| Compound | Symmetry | Theory | n-type doping limit below the conduction band minimum [eV] | p-type doping limit above the VBM [eV] |
|---|---|---|---|---|
| Cu2BeGeS4 | I-42m | the study of doping limits (r²SCAN, against HSE06's band edges) | 0.838 | 0.06 |
| Zn5TeS4 | I-4m2 | the study of doping limits (r²SCAN+rVV10, against HSE06's band edges) | 0.37 | -0.65 |